DFT results

When La2Zn2SbAsO2 (P4mm) (at 600 K) is calculated with DFT (r2SCAN), the median speed of the phonons responsible for heat conduction along the easiest heat-flow direction is 1.9 km s⁻¹ and the median lifetime of heat-carrying phonons along the direction of highest thermal conductivity is 4.0 ps.
When SrAgF4 (C2/m) (300 K) is calculated with DFT (r2SCAN), the median speed of the phonons responsible for heat conduction along the easiest heat-flow direction is 1.8 km s⁻¹ and the median lifetime of heat-carrying phonons along the direction of highest thermal conductivity is 6.8 ps.
When LaB3O6 (C2/c) (at 300 K) is calculated with DFT (r2SCAN), the median group velocity vg of the heat carriers in the most thermally resistive direction is 2.5 km s⁻¹ and the median phonon lifetime (heat-carrying modes, minimum-κ direction) is 6.3 ps.
When CsGdZnTe3 (Cmcm) (300 K) is calculated with r2SCAN+rVV10, the median speed of the phonons responsible for heat conduction along the easiest heat-flow direction is 1.2 km s⁻¹ and the median lifetime of heat-carrying phonons along the direction of highest thermal conductivity is 12 ps.
When HgGa4Sb4Te (R3m) (600 K) is calculated with r2SCAN+rVV10, the median group velocity vg of the heat carriers in the most thermally resistive direction is 1.1 km s⁻¹ and the median phonon lifetime (heat-carrying modes, minimum-κ direction) is 5.2 ps.
When CuS2F (C2221) (at 300 K) is calculated with r2SCAN+rVV10, the median group velocity vg of the heat carriers in the most thermally resistive direction is 1.6 km s⁻¹ and the median phonon lifetime (heat-carrying modes, minimum-κ direction) is 4.5 ps.
We ran DFT (r2SCAN) on PrBi2O4Br (P4/mmm) (at 300 K) and found that its median group velocity vg of the heat carriers in the most thermally resistive direction is 1.5 km s⁻¹ and its median phonon lifetime (heat-carrying modes, minimum-κ direction) is 45 ps.
When Ca3YRhO6 (R-3c) (300 K) is calculated with DFT (r2SCAN), the median group velocity vg of the heat carriers in the most thermally resistive direction is 2.3 km s⁻¹ and the median phonon lifetime (heat-carrying modes, minimum-κ direction) is 3.4 ps.
We ran r2SCAN+rVV10 on MgAl2Te4 (I-42m) (at 300 K) and found that its median group velocity vg of the heat carriers in the most thermally resistive direction is 1.4 km s⁻¹ and its median phonon lifetime (heat-carrying modes, minimum-κ direction) is 46 ps.
When SrBOF3 (P2_1/c) (600 K) is calculated with DFT (r2SCAN), the median group velocity vg of the heat carriers in the most thermally resistive direction is 1.8 km s⁻¹ and the median phonon lifetime (heat-carrying modes, minimum-κ direction) is 1.1 ps.
We ran DFT (r2SCAN) on wurtz-stannite Li2CdGeO4 (600 K) and found that its median speed of the phonons responsible for heat conduction along the easiest heat-flow direction is 2.2 km s⁻¹ and its median lifetime of heat-carrying phonons along the direction of highest thermal conductivity is 5.8 ps.
We ran r2SCAN+U on Mg2FeO4 (Cmmm) (600 K) and found that its median group velocity vg of the heat carriers in the most thermally resistive direction is 3.3 km s⁻¹ and its median phonon lifetime (heat-carrying modes, minimum-κ direction) is 2.8 ps.
When SmBi2O4Cl (P4/mmm) (at 600 K) is calculated with DFT (r2SCAN), the median group velocity vg of the heat carriers in the most thermally resistive direction is 1.1 km s⁻¹ and the median phonon lifetime (heat-carrying modes, minimum-κ direction) is 11 ps.
We ran DFT (r2SCAN) on CsGdMo2O8 (P2/c) (300 K) and found that its median group velocity vg of the heat carriers in the most thermally resistive direction is 0.92 km s⁻¹ and its median phonon lifetime (heat-carrying modes, minimum-κ direction) is 3.4 ps.
When Ge4SeS3 (P-1) (at 600 K) is calculated with r2SCAN+rVV10, the median group velocity vg of the heat carriers in the most thermally resistive direction is 1.3 km s⁻¹ and the median phonon lifetime (heat-carrying modes, minimum-κ direction) is 15 ps.
When SrBiO2I (Cmcm) (600 K) is calculated with DFT (r2SCAN), the median speed of the phonons responsible for heat conduction along the easiest heat-flow direction is 1.7 km s⁻¹ and the median lifetime of heat-carrying phonons along the direction of highest thermal conductivity is 3.7 ps.
When HoPS (Pnma) (300 K) is calculated with DFT (r2SCAN), the median speed of the phonons responsible for heat conduction along the easiest heat-flow direction is 1.8 km s⁻¹ and the median lifetime of heat-carrying phonons along the direction of highest thermal conductivity is 13 ps.
When MnFeSi2O6 (C2/c) (600 K) is calculated with r2SCAN+U, the median group velocity vg of the heat carriers in the most thermally resistive direction is 2.0 km s⁻¹ and the median phonon lifetime (heat-carrying modes, minimum-κ direction) is 1.9 ps.
We ran DFT (r2SCAN) on copper molybdate (P-1) (600 K) and found that its median speed of the phonons responsible for heat conduction along the easiest heat-flow direction is 2.6 km s⁻¹ and its median lifetime of heat-carrying phonons along the direction of highest thermal conductivity is 3.1 ps.
When GeO (Pmn21) (at 300 K) is calculated with r2SCAN+rVV10, the median group velocity vg of the heat carriers in the most thermally resistive direction is 1.3 km s⁻¹ and the median phonon lifetime (heat-carrying modes, minimum-κ direction) is 30 ps.
We ran r2SCAN+rVV10 on BaSr3Bi2O (I4mm) (at 300 K) and found that its median speed of the phonons responsible for heat conduction along the easiest heat-flow direction is 1.4 km s⁻¹ and its median lifetime of heat-carrying phonons along the direction of highest thermal conductivity is 12 ps.
When CsTmSiS4 (P212121) (at 300 K) is calculated with r2SCAN+rVV10, the median speed of the phonons responsible for heat conduction along the easiest heat-flow direction is 1.2 km s⁻¹ and the median lifetime of heat-carrying phonons along the direction of highest thermal conductivity is 7.5 ps.
When BaSrNF (R3m) (300 K) is calculated with DFT (r2SCAN), the median group velocity vg of the heat carriers in the most thermally resistive direction is 1.9 km s⁻¹ and the median phonon lifetime (heat-carrying modes, minimum-κ direction) is 6.4 ps.
When La2Pd2AsPO2 (P4mm) (300 K) is calculated with DFT (r2SCAN), the median group velocity vg of the heat carriers in the most thermally resistive direction is 1.9 km s⁻¹ and the median phonon lifetime (heat-carrying modes, minimum-κ direction) is 20 ps.
When BiSe2 (C2/m) (at 600 K) is calculated with r2SCAN+rVV10, the median group velocity vg of the heat carriers in the most thermally resistive direction is 1.1 km s⁻¹ and the median phonon lifetime (heat-carrying modes, minimum-κ direction) is 8.2 ps.
When matlockite-type lanthanum oxychloride (300 K) is calculated with DFT (r2SCAN), the median group velocity vg of the heat carriers in the most thermally resistive direction is 1.6 km s⁻¹ and the median phonon lifetime (heat-carrying modes, minimum-κ direction) is 9.8 ps.
We ran r2SCAN+rVV10 on GeAsP (P2_1) (600 K) and found that its median speed of the phonons responsible for heat conduction along the easiest heat-flow direction is 2.1 km s⁻¹ and its median lifetime of heat-carrying phonons along the direction of highest thermal conductivity is 27 ps.
When NbP2S6 (P1) (300 K) is calculated with r2SCAN+rVV10, the median group velocity vg of the heat carriers in the most thermally resistive direction is 1.6 km s⁻¹ and the median phonon lifetime (heat-carrying modes, minimum-κ direction) is 25 ps.
We ran r2SCAN+U+rVV10 on CdCl2-type NiI2 (R-3m) (at 600 K) and found that its median speed of the phonons responsible for heat conduction along the easiest heat-flow direction is 1.5 km s⁻¹ and its median lifetime of heat-carrying phonons along the direction of highest thermal conductivity is 5.0 ps.
When LaAgOTe (P4/nmm) (at 300 K) is calculated with DFT (r2SCAN), the median speed of the phonons responsible for heat conduction along the easiest heat-flow direction is 1.6 km s⁻¹ and the median lifetime of heat-carrying phonons along the direction of highest thermal conductivity is 1.2 ps.
We ran r2SCAN+rVV10 on SrCr4Se8 (R-3m) (600 K) and found that its median speed of the phonons responsible for heat conduction along the easiest heat-flow direction is 1.7 km s⁻¹ and its median lifetime of heat-carrying phonons along the direction of highest thermal conductivity is 6.1 ps.
When PbBAsO5 (P3_1) (300 K) is calculated with DFT (r2SCAN), the median group speed of heat-conducting phonon modes is 2.2 km s⁻¹.